Calculated properties

rhombohedral Sb₂TeS₂ (R3̄m, rhombohedral); r2SCAN+rVV10; B/G 1.71; v_l 3.39 km s⁻¹; transverse wave speed c_T 1.94 km s⁻¹; Debye-averaged speed of sound 2.16 km s⁻¹; Θ_D 214 K; minimal lattice thermal conductivity (k_min) 0.45 W/m-K
Sr3CuMnO6 (C2/c); r2SCAN+U; B/G 1.75; v_l 6.01 km s⁻¹; transverse wave speed c_T 3.42 km s⁻¹; Debye-averaged speed of sound 3.80 km s⁻¹; Θ_D 479 K; minimal lattice thermal conductivity (k_min) 1.3 W/m-K
Gd2MoO3(SeO3)3 (P-1); r²SCAN; B/G 2.09; v_l 4.74 km s⁻¹; transverse wave speed c_T 2.56 km s⁻¹; Debye-averaged speed of sound 2.86 km s⁻¹; Θ_D 357 K; minimal lattice thermal conductivity (k_min) 0.97 W/m-K
La2Ir3Al9 (Cmcm); r²SCAN (remark: metallic, and in good metals electrons carry most of the heat); B/G 1.59; v_l 5.66 km s⁻¹; transverse wave speed c_T 3.31 km s⁻¹; Debye-averaged speed of sound 3.67 km s⁻¹; Θ_D 422 K; minimal lattice thermal conductivity (k_min) 1.0 W/m-K
Ga7Al5 (C2/m); r²SCAN (remark: metallic, and in good metals electrons carry most of the heat); B/G 7.75; v_l 3.96 km s⁻¹; transverse wave speed c_T 1.32 km s⁻¹; Debye-averaged speed of sound 1.50 km s⁻¹; Θ_D 174 K; minimal lattice thermal conductivity (k_min) 0.56 W/m-K
RbPO2F2 (Pnma); r²SCAN; B/G 2.19; v_l 3.13 km s⁻¹; transverse wave speed c_T 1.67 km s⁻¹; Debye-averaged speed of sound 1.86 km s⁻¹; Θ_D 216 K; minimal lattice thermal conductivity (k_min) 0.55 W/m-K
hexagonal Zr₉Al₄O₃ (P6₃/mmc, hexagonal); r²SCAN (remark: metallic, and in good metals electrons carry most of the heat); B/G 1.77; v_l 6.38 km s⁻¹; transverse wave speed c_T 3.62 km s⁻¹; Debye-averaged speed of sound 4.03 km s⁻¹; Θ_D 467 K; minimal lattice thermal conductivity (k_min) 1.2 W/m-K
YOBr (P4/nmm); r2SCAN+rVV10; B/G 1.37; v_l 3.98 km s⁻¹; transverse wave speed c_T 2.42 km s⁻¹; Debye-averaged speed of sound 2.68 km s⁻¹; Θ_D 293 K; minimal lattice thermal conductivity (k_min) 0.66 W/m-K
Li2Pr2Ge3 (Cmcm); r²SCAN (remark: metallic, and in good metals electrons carry most of the heat); B/G 1.31; v_l 4.76 km s⁻¹; transverse wave speed c_T 2.93 km s⁻¹; Debye-averaged speed of sound 3.23 km s⁻¹; Θ_D 349 K; minimal lattice thermal conductivity (k_min) 0.78 W/m-K
tetragonal LaYO₂Te (I4mm, tetragonal); r²SCAN; B/G 2.37; v_l 4.45 km s⁻¹; transverse wave speed c_T 2.31 km s⁻¹; Debye-averaged speed of sound 2.59 km s⁻¹; Θ_D 280 K; minimal lattice thermal conductivity (k_min) 0.67 W/m-K
Sc6AuIn5 (Cmmm); r²SCAN (remark: metallic, and in good metals electrons carry most of the heat); B/G 2.01; v_l 4.40 km s⁻¹; transverse wave speed c_T 2.40 km s⁻¹; Debye-averaged speed of sound 2.68 km s⁻¹; Θ_D 286 K; minimal lattice thermal conductivity (k_min) 0.66 W/m-K
monoclinic Hf₃Te₄ (C2/m, monoclinic); r2SCAN+rVV10 (remark: metallic, and in good metals electrons carry most of the heat); B/G 1.76; v_l 3.64 km s⁻¹; transverse wave speed c_T 2.07 km s⁻¹; Debye-averaged speed of sound 2.30 km s⁻¹; Θ_D 231 K; minimal lattice thermal conductivity (k_min) 0.49 W/m-K
tetragonal Hf₄Co₄Ge₇ (I4/mmm, tetragonal); r²SCAN (remark: metallic, and in good metals electrons carry most of the heat); B/G 1.67; v_l 5.35 km s⁻¹; transverse wave speed c_T 3.09 km s⁻¹; Debye-averaged speed of sound 3.43 km s⁻¹; Θ_D 416 K; minimal lattice thermal conductivity (k_min) 1.1 W/m-K
TaVCrRu (P4mm); r²SCAN (remark: metallic, and in good metals electrons carry most of the heat); B/G 2.34; v_l 5.90 km s⁻¹; transverse wave speed c_T 3.08 km s⁻¹; Debye-averaged speed of sound 3.44 km s⁻¹; Θ_D 426 K; minimal lattice thermal conductivity (k_min) 1.2 W/m-K
cubic Ag₃AsSe₄ (P4̄3m, cubic); r2SCAN+rVV10; B/G 5.83; v_l 3.41 km s⁻¹; transverse wave speed c_T 1.27 km s⁻¹; Debye-averaged speed of sound 1.44 km s⁻¹; Θ_D 146 K; minimal lattice thermal conductivity (k_min) 0.38 W/m-K
monoclinic Ag₆Au₃In₂ (C2/m, monoclinic); r²SCAN (remark: metallic, and in good metals electrons carry most of the heat); B/G 4.49; v_l 3.38 km s⁻¹; transverse wave speed c_T 1.40 km s⁻¹; Debye-averaged speed of sound 1.58 km s⁻¹; Θ_D 180 K; minimal lattice thermal conductivity (k_min) 0.50 W/m-K